Within PET-OMat-S (machine-learned potential), normal spinel Mg₂TiO₄ is found to have a unit cell volume (Z = 8) of 607.5 Å³ and a volume per atom of 10.85 Å³.
Within r²SCAN, ScNi (space group Pnma) is found to have a unit cell volume of 130.4 Å³ and a number of formula units Z of 4.